Within r²SCAN+rVV10, AgLa₂Se (Cmcm) (remark: metallic, and in good metals electrons carry most of the heat) is found to have a bulk-to-shear modulus ratio of 2.72, a longitudinal wave speed cL of 3.73 km/s, a transverse speed of sound of 1.85 km/s, a Debye velocity of 2.08 km/s, a ΘD of 202 K and a theoretical minimum κL of 0.44 W/m·K.